DFT results

Rh3PtGa2 (P-3m1), on the lattice of Rh3NiGa2 | r2SCAN | lowest optical phonon frequency at Γ (imaginary shown as negative) 112.5 cm^-1
Bi2ZrO5 (Cmc2_1, No. 36), on the lattice of Bi2TiO5 | PET-OMat-S (machine-learned potential) | lowest optical phonon frequency at Γ (imaginary shown as negative) 67.18 cm^-1